Calculated properties

ZrNO4 (P-1) was studied in r²SCAN+rVV10, where its volume of the unit cell (72 atoms) equals 865.4 Å³.
Within r²SCAN+SOC, IrW (No. 65) is found to have a cell volume V (8 atoms) of 120.4 Å³.